Bi8SnGe7Se20 (P3m1) / DFT-LDA / net moment 0.00 μB/formula unit
Mn2CoSn (F-43m) / WC (remark: other calculations of this phase find no net moment) / net moment 7.61 μB/formula unit
LaO(OH) (Pnma) / r²SCAN+rVV10 / net moment 0.00 μB/formula unit
LiPdSn2 (R3m) / r²SCAN / net moment 0.00 μB/formula unit
cobaltaustinite (CaCo(AsO4)(OH)) / r²SCAN+U / net moment 0.00 μB/formula unit
Sr3Ir(CN)3 (P63/m) / r²SCAN / net moment 0.00 μB/formula unit
MnPb2 (I4/mcm) / MS1 / net moment 0.00 μB/formula unit
Ta63ReN64 (I4/mmm) / r²SCAN (remark: the magnetic order is undecided) / net moment 1.99 μB/formula unit
TlBiF4 (P21/m) / r²SCAN+rVV10 / net moment 0.00 μB/formula unit
ZnRhF6 (R-3) / r²SCAN / net moment 1.00 μB/formula unit
SnMnCrO6 (P312) / GGA-PBEsol (remark: another spin order may be lower) / net moment 5.00 μB/formula unit
MnRhO3 (R-3) / r²SCAN+U / net moment 4.0 μB/formula unit
Cu3SnO4 (I4mm) / rev-vdW-DF2 (remark: another spin order may be lower) / net moment 0.73 μB/formula unit
Sb2TeSe2 (R3m) / HSE06+D3 / net moment 0.00 μB/formula unit
KZr2S3 (P-3m1) / r²SCAN / net moment 0.00 μB/formula unit
Nb2MnGa3 (R-3m) / r²SCAN / net moment 0.00 μB/formula unit
Mn2Sc2SiO12 (P-1) / r²SCAN+rVV10 / net moment 0.00 μB/formula unit
LiReNF5 (P-1) / r²SCAN / net moment 0.00 μB/formula unit
Rb2CN2 (C2/m) / r²SCAN+rVV10 / net moment 0.00 μB/formula unit
C15 ScCo2 / r²SCAN / net moment 2.10 μB/formula unit
Pt8Ag14F (P3m1) / r²SCAN / net moment 0.00 μB/formula unit
Pd4Ni5 (I4/mmm) / r²SCAN / net moment 5.46 μB/formula unit
InVCSn (P3m1) / GGA-PBEsol (remark: another spin order may be lower) / net moment 0.56 μB/formula unit
WCr22C6 (Fm-3m) / GGA-PBE / net moment 0.00 μB/formula unit